Computed values

## monoclinic RbKSiS₃ (space group #12)
r2SCAN+rVV10 results
magnetic moment: 0.00 μB/formula unit

## orthorhombic ZnTeO₃ (space group #61)
r2SCAN+rVV10 results
magnetic moment: 0.00 μB/formula unit

## tetragonal NpSbSe (space group #129)
MVS results
remark: another spin order may be lower
magnetic moment: 1.93 μB/formula unit

## monoclinic CuAg₂Ni₃O₆ (space group #12)
HSE06 results
remark: another spin order may be lower
magnetic moment: 3.0 μB/formula unit

## rhombohedral SrIn₂ZrN₄ (space group #166)
r2SCAN results
magnetic moment: 0.00 μB/formula unit

## tetragonal V₄HO₄(PO₄) (space group #85)
r2SCAN+U results
magnetic moment: 0.00 μB/formula unit

## cubic Co₁₂Zn₄N₃ (space group #229)
r2SCAN results
magnetic moment: 14.86 μB/formula unit

## rhombohedral ThHf₂Co₉ (space group #166)
r2SCAN results
magnetic moment: 10.48 μB/formula unit

## Pd9Ni2Te (space group P4/mmm)
SOGGA11 results
remark: another spin order may be lower
magnetic moment: 2.67 μB/formula unit

## orthorhombic GaAl₂As₃ (space group #36)
r2SCAN+rVV10 results
magnetic moment: 0.00 μB/formula unit

## orthorhombic CaV₃O₅ (space group #63)
r2SCAN results
magnetic moment: 0.00 μB/formula unit

## rhombohedral Ba₆SrCa₈ (space group #148)
r2SCAN results
magnetic moment: 0.00 μB/formula unit

## CdZnSn2Sb4 (space group Pc)
r2SCAN+rVV10 results
magnetic moment: 0.00 μB/formula unit

## orthorhombic YAlO₃ (space group #74)
r2SCAN results
magnetic moment: 0.00 μB/formula unit

## elpasolite K₂NaScF₆
r2SCAN+rVV10 results
magnetic moment: 0.00 μB/formula unit

## monoclinic InSiSe₃ (space group #14)
r2SCAN+rVV10 results
magnetic moment: 0.00 μB/formula unit